DFT results

Cr3Nb5Se20 (space group Pm) by r2SCAN+rVV10 => unit cell volume (28 atoms) 616.0 Å³, volume per atom 22.00 Å³
U2H2I3Br (space group P3m1) by r2SCAN+rVV10 => unit cell volume (Z = 1) 217.3 Å³
Au1 Ni1 Sr1 Zn1 (space group R3m, rhombohedral) by MACE-MPA-0 (machine-learned potential) => cell volume V (hexagonal axes, 12 atoms) 268.6 Å³
rutile CoF$_{2}$ by SevenNet-0 (machine-learned potential) => conventional cell volume 72.80 Å³, number of atoms in the cell 6
Hf1 O1 Zr3 (space group Pm$\bar{3}$m, cubic) by MACE-MPA-0 (machine-learned potential) => volume of the unit cell (5 atoms) 93.85 Å³, volume per atom 18.77 Å³
Bi2 Cs2 Cu1 K1 Rb2 (space group R$\bar{3}$m, rhombohedral) by HSE => unit-cell volume (hexagonal axes) 1052 Å³, number of formula units Z 3
Gd4 Se4 Te3 (space group C2/m, monoclinic) by r2SCAN+rVV10 => unit cell volume (Z = 2) 667.7 Å³
TiFe3Ge8 (space group C222) by DFT-LDA => volume of the conventional unit cell 338.0 Å³, number of atoms in the cell 24
Nb2 Ta5 W1 (space group Pbam, orthorhombic) by r²SCAN => unit cell volume 285.6 Å³, number of atoms in the cell 16
TaP (space group I41md) by HSE => conventional cell volume 124.7 Å³, number of formula units Z 4, volume per atom 15.59 Å³
Cu3 Fe1 Zr4 (space group P4/mmm, tetragonal) by GGA-PBEsol => volume of the unit cell (Z = 1) 131.7 Å³, volume per atom 16.46 Å³
Hf1 Nb2 Sb2 Ti3 (space group Pmm2, orthorhombic) by GGA-PBEsol => unit cell volume 144.0 Å³, number of formula units Z 1, volume per atom 18.00 Å³